When Nb2ZnBi2 (Immm) is calculated with PBE, the energy of formation is 0.22 eV/atom. When Br2 P1 S2 Sc3 (Immm, orthorhombic) is calculated with r2SCAN+rVV10, the net moment is 0.00 μB/atom. When I2 S6 Se2 (C2/c, monoclinic) is calculated with r2SCAN+D3, the density is 3.15 g/cm³. We ran r2SCAN on Ba1 Cu1 O6 Si2 (Fmmm, orthorhombic) and found that its density is 3.80 g/cm³, its energy above competing phases is 134 meV/atom and its cohesive energy is 5.79 eV/atom. When wurtzite MgTe is calculated with PBEsol, the lowest optical phonon at the zone centre (negative if imaginary) is 36.30 cm⁻¹. When AgGaSiTe4 (I-4) is calculated with at 0 K, r2SCAN+rVV10, the largest clamped Pockels coefficient r is 7.09 pm/V, the largest clamped n³r is 213.9 pm/V and the clamped n³r over the permittivity along the field in the best direction is 18.59 pm/V. When Ba2 K1 O5 Ta1 (P4/nmm, tetragonal) is calculated with r2SCAN, the density is 6.14 g/cm³ and the cohesive energy is 5.90 eV/atom. We ran r2SCAN+rVV10 on marcasite-type MnSb₂ (Pnnm, orthorhombic) and found that its energy of formation is -0.13 eV/atom. We ran r2SCAN on As1 Na1 Pb1 (P6₃mc, hexagonal) and found that its density is 5.55 g/cm³, its energy above competing phases is 34 meV/atom and its cohesive energy is 2.61 eV/atom. We ran PBE on wurtzite LiBr (P63mc) and found that its bulk modulus is 19 GPa. In experiments on LiBr (rocksalt, Fm-3m), the bulk modulus is 23.8 GPa (293 K). We ran LDA on hcp Sc (P63/mmc) and found that its density of states within about 0.2 eV of the Fermi level is 1.849 states/eV per atom and its mean Fermi velocity is 2.574 10⁵ m/s. When ordered AlP₀.₇₅As₀.₂₅ (R3m, rhombohedral) is calculated with LDA, the lowest optical phonon at the zone centre (negative if imaginary) is 68.28 cm⁻¹.